First-principles data

Cu2BeSiS4 (space group I-42m) by DFT (r2SCAN) => ordinary refractive index 2.513, refractive index for light polarized along the c axis 2.668
Zn3Al2SeS5 (space group R3) by DFT (r2SCAN) => ordinary refractive index 2.247, refractive index for light polarized along the c axis 2.259
CuAl3Se5 (space group P1) by DFT (r2SCAN) => refractive index with the optical electric field at polar angle 45° from the z-axis and azimuthal angle −52° from the x-axis 2.458, refractive index with the optical electric field at polar angle 78° from the z-axis and azimuthal angle −154° from the x-axis 2.471, refractive index with the optical electric field at polar angle 47° from the z-axis and azimuthal angle 105° from the x-axis 2.486
ordered ZnTe0.25Se0.75 (space group R3m) by r2SCAN and r2SCAN+rVV10 => ordinary refractive index 2.616, refractive index for light polarized along the c axis 2.610